When NiSbSn (R-3m) (-1.5% biaxial strain in the (0001) plane) is calculated with DFT (PBEsol), the DOS within ~0.2 eV of E_F is 0.545 states/eV per atom, the strain energy is 0.876 meV/atom and the average in-plane stress (tensile positive) is -0.412 GPa.
When Mg₄Ir₃ (No. 166) is calculated with DFT (PBEsol), the DOS within ~0.2 eV of E_F is 0.825 states/eV per atom.
When Cu₂CaC₂ (No. 70) (lattice fixed to that of CaRu₂C₂) is calculated with r²SCAN+SOC, the DOS within ~0.2 eV of E_F is 0.547 states/eV per atom.
We ran r²SCAN+rVV10 on Sn₃Ni₂IrLa₃ (No. 189) and found that its DOS within ~0.2 eV of E_F is 0.405 states/eV per atom.
We ran hybrid DFT (HSE06) on AlZnAgSc (No. 216) (+3% (001) biaxial strain, out-of-plane dimension fixed) (remark: doubtful: the average over energy may be far from the value at the Fermi level itself, and can even change the other way) and found that its DOS within ~0.2 eV of E_F is 0.288 states/eV per atom.
When Hf3Fe (Cmcm) (+2% biaxial strain in the (001) plane) is calculated with DFT (r2SCAN), the DOS within ~0.2 eV of E_F is 1.095 states/eV per atom, the strain energy is 7.955 meV/atom and the average in-plane stress (tensile positive) is 3.341 GPa.
When Ta₂WS₄Se₂ (No. 187) is calculated with optPBE-vdW, the DOS within ~0.2 eV of E_F is 0.600 states/eV per atom.
When Pt₃Ru₃MoTa (No. 187) is calculated with hybrid DFT (HSE06), the DOS within ~0.2 eV of E_F is 0.482 states/eV per atom.
When CoV₃Hf₂ (No. 166) (under an applied pressure of 5 GPa) is calculated with SCAN+rVV10, the DOS within ~0.2 eV of E_F is 0.721 states/eV per atom.
We ran hybrid DFT (HSE06) on SnSi8C (R3m) and found that its DOS within ~0.2 eV of E_F is 0.079 states/eV per atom.
We ran WC on LaCoZn (P-6m2) (on the lattice of LaIrZn) and found that its DOS within ~0.2 eV of E_F is 0.899 states/eV per atom, its average electron speed at the Fermi level is 2.732 10⁵ m/s and its max. atomic spin moment m_s is 0.000 μB.
We ran DFT (r2SCAN) on the (110) surface of Pd2InGa (P4/mmm) (10.9 Å film) and found that its DOS within ~0.2 eV of E_F is 0.330 states/eV per atom.
We ran hybrid DFT (HSE06) on Pb3Si (Pmma) and found that its DOS within ~0.2 eV of E_F is 0.197 states/eV per atom, its polycrystalline shear modulus in the Voigt-Reuss-Hill approximation is 14.95 GPa, its isotropic Young's modulus in the Voigt–Reuss–Hill (VRH) scheme is 39.46 GPa, its Poisson's ratio (Voigt–Reuss–Hill average) is 0.319, its longitudinal wave speed c_L in a polycrystal is 2.721 km/s and its polycrystalline transverse sound velocity is 1.402 km/s.
We ran SOGGA on WTi (No. 74) (lattice fixed to that of TiV) and found that its DOS within ~0.2 eV of E_F is 1.103 states/eV per atom and its average electron speed at the Fermi level is 4.014 10⁵ m/s.
When Ni2Ge (P63/mmc) (+0.5% biaxial strain in the (11-20) plane) is calculated with HISS, the DOS within ~0.2 eV of E_F is 0.360 states/eV per atom, the strain energy is 0.359 meV/atom and the average in-plane stress (tensile positive) is 1.142 GPa.
We ran mBEEF on PtCo₃Ir (No. 160) and found that its DOS within ~0.2 eV of E_F is 0.973 states/eV per atom, its spin polarization near the Fermi level is -45.71 % and its max. atomic spin moment m_s is 2.009 μB.